Calculated properties

[r2SCAN+rVV10] KGaTe2 (C2/c): electrons per atom (filled shells, K 3p) = 6.0, band centre from the valence band top (filled shells, K 3p) = -13.94 eV, electrons per atom (filled shells, Ga 4s) = 1.1, band centre from the valence band top (filled shells, Ga 4s) = -6.74 eV, electrons per atom (filled shells, Ga 4p) = 1.9, electrons per atom (filled shells, Te 5s) = 1.7
[r2SCAN+U] K4Na2Fe(HF2)3F6 (P2): electrons per atom (filled shells, F 2p) = 5.7, band centre from the valence band top (filled shells, F 2p) = -1.91 eV
[r2SCAN+U+rVV10] Ca3MnI8 (R-3m): electrons per atom (filled shells, Mn 3d) = 5.3, band centre from the valence band top (filled shells, Mn 3d) = -3.73 eV, electrons per atom (filled shells, I 5p) = 5.6, band centre from the valence band top (filled shells, I 5p) = -1.49 eV
[r2SCAN+rVV10] Ba2AuTeSe5 (Cmc21): electrons per atom (filled shells, Ba 5p) = 6.0, band centre from the Fermi level (filled shells, Ba 5p) = -12.74 eV, electrons per atom (filled shells, Au 5d) = 9.5, band centre from the Fermi level (filled shells, Au 5d) = -3.87 eV, electrons per atom (filled shells, Te 5s) = 1.9, band centre from the Fermi level (filled shells, Te 5s) = -11.88 eV